crystal & theory & remark & insulator density [g/cm³] & insulator's optical permittivity \\
\hline
amorphous Sm0.6Lu0.4O1.09N0.27 on 4H-SiC & r2SCAN meta-GGA & a learned potential made the glass & 7.958 & 4.501 \\
amorphous In0.8La0.2O1.5 on monolayer MoTe2 & r2SCAN meta-GGA & a learned potential made the glass; this method failed its lab check & 6.433 & 4.250 \\
amorphous Mg2Y2O5 on GaN & r2SCAN meta-GGA & a learned potential made the glass & 4.183 & 3.437 \\
amorphous Y0.6Ge0.4O1.7 on 4H-SiC & r2SCAN meta-GGA & a learned potential made the glass & 4.705 & 3.373 \\
amorphous Zr0.8Sn0.2O2 on 4H-SiC & r2SCAN meta-GGA & a learned potential made the glass & 5.396 & 4.369 \\
Si–a-Al₀.₆Y₀.₄O₁.₅ interface & r2SCAN meta-GGA & a learned potential made the glass; this method failed its lab check & 3.874 & 3.138 \\
InAlAs₂–a-MgO interface & r2SCAN meta-GGA & a learned potential made the glass; this method failed its lab check & 2.906 & 2.899 \\
Ga₂AsSb–a-Tm₀.₉La₀.₁O₁.₅ interface & r2SCAN meta-GGA & a learned potential made the glass; this method failed its lab check & 8.716 & 3.818 \\
GaN–a-Y₀.₆Zn₀.₄O₁.₃ interface & r2SCAN meta-GGA & a learned potential made the glass & 5.097 & 3.816 \\
4H-SiC–a-Hf₀.₉Sr₀.₁O₁.₉ interface & r2SCAN meta-GGA & a learned potential made the glass & 8.561 & 3.993 \\
Si–a-Si₃N₄ interface & r2SCAN meta-GGA & a learned potential made the glass; this method failed its lab check & 2.773 & 3.871 \\
amorphous PTaO5 on 4H-SiC & r2SCAN meta-GGA & a learned potential made the glass & 4.31 & 2.86 \\
amorphous Dy1O0.91N0.39 on GaN & r2SCAN meta-GGA & a learned potential made the glass & 8.134 & 4.630 \\
amorphous Hf0.8Si0.2O1.22N0.52 on GaN & r2SCAN meta-GGA & a learned potential made the glass & 8.021 & 4.433 \\
4H-SiC–a-Ta₀.₆Pr₀.₄O₂.₁ interface & r2SCAN meta-GGA & a learned potential made the glass & 6.969 & 3.899 \\